{"compound": "Ti2Mn2Ir2GaSi", "space_group": "C222", "system": "spins 120° spiral", "method": "BLYP", "remark": "doubtful: it includes the strain energy of another functional's geometry", "energy relative to the ferromagnetically initialized state [meV per Mn atom]": 12.60}
{"compound": "cubic MnRh", "space_group": "Pm-3m, cubic", "system": "moments aligned ↑↑↓", "method": "HSE06", "remark": "doubtful", "energy relative to the ferromagnetically initialized state [meV per Mn atom]": -47.27}